DFT results

Calculations on ZrRuAl5 (P4/mmm) with r2SCAN yield an ωp of 5.18 eV, a √⟨v_F²⟩ of 7.05 ×10⁵ m/s, a λ × ρ0 of 13.7 ×10⁻¹⁶ Ω m², a lowest plasma frequency ωp of 4.99 eV, a largest principal value of ωp of 5.26 eV and a resistivity scaling figure of merit ρλ for the best axis of 12.8 ×10⁻¹⁶ Ω m².
Calculations on YRh2Ga2 (P4/nmm) with r2SCAN yield an ωp of 4.32 eV, a √⟨v_F²⟩ of 5.26 ×10⁵ m/s, a λ × ρ0 of 14.5 ×10⁻¹⁶ Ω m², a lowest plasma frequency ωp of 3.44 eV, a largest principal value of ωp of 4.69 eV and a resistivity scaling figure of merit ρλ for the best axis of 12.3 ×10⁻¹⁶ Ω m².